First-principles data

| compound | symmetry | functional | remark | bulk over shear modulus | longitudinal sound speed [km/s] | transverse sound speed [km/s] | mean sound speed [km/s] | Debye temperature [K] | minimum lattice thermal conductivity [W/(m K)] |
|---|---|---|---|---|---|---|---|---|---|
| Sm2Co5Ga2 | R-3m, No. 166 | r²SCAN | metallic, and in good metals electrons carry most of the heat | 2.29 | 4.56 | 2.39 | 2.68 | 321 | 0.84 |
| CaRh2Si2 | I4/mmm | r²SCAN | metallic, and in good metals electrons carry most of the heat | 1.57 | 6.34 | 3.72 | 4.13 | 481 | 1.2 |
| FeCoPd4 | P4/mmm, No. 123 | r²SCAN | metallic, and in good metals electrons carry most of the heat | 2.65 | 4.94 | 2.47 | 2.77 | 343 | 0.95 |
| MgIrSb | F-43m, No. 216 | r²SCAN | metallic, and in good metals electrons carry most of the heat | 3.02 | 4.34 | 2.08 | 2.34 | 256 | 0.64 |
| SrGaBi2 | P4/mmm, No. 123 | r2SCAN+rVV10 | metallic, and in good metals electrons carry most of the heat | 2.15 | 2.92 | 1.56 | 1.74 | 169 | 0.36 |
| Sc6ZrIn | P4/mmm | r²SCAN | metallic, and in good metals electrons carry most of the heat | 1.78 | 5.18 | 2.93 | 3.26 | 337 | 0.74 |
| PtAg2 | P-3m1, No. 164 | r²SCAN | metallic, and in good metals electrons carry most of the heat | 3.12 | 3.97 | 1.88 | 2.12 | 249 | 0.67 |
| ScZn3P3 | P63/mmc, No. 194 | r²SCAN | - | 1.74 | 5.95 | 3.39 | 3.77 | 426 | 1.0 |
| LiFeGeO4 | Imma, No. 74 | r2SCAN+U | - | 1.74 | 7.33 | 4.18 | 4.64 | 638 | 1.9 |
| CsNdS2 | P63/mmc, No. 194 | r2SCAN+rVV10 | - | 1.74 | 4.10 | 2.34 | 2.60 | 247 | 0.50 |
| La2Ag3Sn2 | C2/m, No. 12 | r²SCAN | metallic, and in good metals electrons carry most of the heat | 2.94 | 3.52 | 1.70 | 1.91 | 194 | 0.45 |
| PuOsB4 | Cmmm, No. 65 | r²SCAN | metallic, and in good metals electrons carry most of the heat | 1.21 | 6.33 | 3.97 | 4.37 | 598 | 1.7 |
| CoAlW2O8 | P-1, No. 2 | r2SCAN+U | - | 2.38 | 6.25 | 3.25 | 3.63 | 494 | 1.5 |
| La4Ir2Pd | C2/m | r²SCAN | metallic, and in good metals electrons carry most of the heat | 3.15 | 3.02 | 1.42 | 1.60 | 154 | 0.34 |
| Ti2TaPt | P42/mmc, No. 131 | r²SCAN | metallic, and in good metals electrons carry most of the heat | 1.96 | 5.19 | 2.86 | 3.19 | 374 | 0.94 |
| TaW4Mo | P21/m, No. 11 | r²SCAN | metallic, and in good metals electrons carry most of the heat | 2.09 | 5.25 | 2.84 | 3.17 | 373 | 0.95 |
| AlCrW2O8 | P2/c | r2SCAN+U | - | 2.15 | 6.95 | 3.72 | 4.16 | 570 | 1.7 |
| Y3HfZr2N6 | C2/m, No. 12 | r²SCAN | metallic, and in good metals electrons carry most of the heat | 1.38 | 7.54 | 4.58 | 5.06 | 640 | 1.7 |
| SrMgAg2Al | I-4m2, No. 119 | r²SCAN | metallic, and in good metals electrons carry most of the heat | 3.59 | 3.79 | 1.71 | 1.93 | 200 | 0.49 |
| Ba3PdSn2O9 | P-3m1, No. 164 | r²SCAN | - | 1.55 | 6.30 | 3.71 | 4.11 | 511 | 1.3 |
| V2Ir3Zn | P4/mmm, No. 123 | r²SCAN | metallic, and in good metals electrons carry most of the heat | 2.05 | 5.30 | 2.88 | 3.21 | 399 | 1.1 |
| WRh4Zn3 | P4/mmm, No. 123 | r²SCAN | metallic, and in good metals electrons carry most of the heat | 2.86 | 5.21 | 2.55 | 2.86 | 356 | 1.0 |
| α-hafnium molybdate | - | r2SCAN+rVV10 | - | 1.82 | 3.51 | 1.98 | 2.20 | 265 | 0.68 |
| AgMo3O6(PO4)2 | P21/m, No. 11 | r2SCAN+U | - | 2.64 | 4.70 | 2.36 | 2.64 | 336 | 0.95 |
| Y2Ni3ZnSi4 | P-4m2 | r²SCAN | metallic, and in good metals electrons carry most of the heat | 1.82 | 6.40 | 3.61 | 4.01 | 483 | 1.2 |
| Ti12In3Al | P4/mmm, No. 123 | r²SCAN | metallic, and in good metals electrons carry most of the heat | 2.77 | 5.19 | 2.56 | 2.88 | 325 | 0.83 |
| tin tetraborate | Pmn21, No. 31 | r²SCAN | - | 1.16 | 8.41 | 5.32 | 5.86 | 853 | 2.5 |
| V3W3Si2 | R32, No. 155 | r²SCAN | metallic, and in good metals electrons carry most of the heat | 1.67 | 6.33 | 3.65 | 4.06 | 504 | 1.3 |
| Co4Al13 | C2/m, No. 12 | r²SCAN | - | 1.83 | 7.40 | 4.16 | 4.63 | 572 | 1.5 |
| Ni2CrO2(BO3) ludwigite | - | r2SCAN+U | - | 2.14 | 7.91 | 4.24 | 4.74 | 671 | 2.1 |
| Y2Co3Ni | R-3m, No. 166 | r²SCAN | metallic, and in good metals electrons carry most of the heat | 2.45 | 4.84 | 2.49 | 2.79 | 333 | 0.88 |
| Hf2N2Se | Immm, No. 71 | r²SCAN | - | 2.05 | 5.03 | 2.74 | 3.05 | 350 | 0.87 |